Calculated properties

tetragonal Ba2SmCu3O6 (P4/mmm) by PBEsol => density of states within about 0.4 eV of the Fermi level 0.789 states/eV per atom, spin polarisation near the Fermi level 53.43 %, largest spin moment on one atom 4.969 μB
tetragonal Mg$_2$Rh (I4/mmm, #139), neutral V$_{Mg}$, cell size N$_{atoms}$ = 27 by r²SCAN => density of states within about 0.4 eV of the Fermi level 0.358 states/eV per atom
tetragonal Y$_3$CdN (P4/mmm, #123) by r²SCAN => density of states within about 0.4 eV of the Fermi level 0.925 states/eV per atom
Fe5Ni6Al (Immm) by r²SCAN => density of states within about 0.4 eV of the Fermi level 0.583 states/eV per atom, spin polarisation near the Fermi level -50.49 %, largest spin moment on one atom 3.032 μB
Hf3O (P6322), F substituting for O, 1 in 6 by PBEsol => density of states within about 0.4 eV of the Fermi level 0.543 states/eV per atom
orthorhombic HfZr$_3$Co$_4$ (Pmmm, #47) by HSE06 => density of states within about 0.4 eV of the Fermi level 0.877 states/eV per atom
Zr2Pt2Se7Te (P3m1), +0.5% uniaxial strain along [1-100] by optB86b-vdW => density of states within about 0.4 eV of the Fermi level 0.261 states/eV per atom
orthorhombic TiIrP (Pnma, #62) by PBEsol+U => density of states within about 0.4 eV of the Fermi level 0.334 states/eV per atom
Bi-I, Y$_{Bi}$, on 1 of 32 sublattice sites by r2SCAN+SOC (remark: doubtful) => density of states within about 0.4 eV of the Fermi level 0.254 states/eV per atom
rhombohedral AgCu (R$\bar{3}$m, #166) by PBEsol => density of states within about 0.4 eV of the Fermi level 0.283 states/eV per atom
tetragonal MnPtPd$_2$ (P4/mmm, #123), Co$_{Mn}$, on 1 of 8 sublattice sites by PBEsol => density of states within about 0.4 eV of the Fermi level 0.987 states/eV per atom, spin polarisation near the Fermi level 7.25 %, net spin moment of the cell 33.57 μB, largest spin moment on one atom 3.849 μB
hexagonal VNi$_7$ (P$\bar{6}$m2, #187), neutral Vac$_{Ni}$ (site 1 of 3), cell size N$_{atoms}$ = 24 by r²SCAN (remark: doubtful) => density of states within about 0.4 eV of the Fermi level 1.167 states/eV per atom, spin polarisation near the Fermi level -45.20 %, net spin moment of the cell 4.63 μB, largest spin moment on one atom 0.705 μB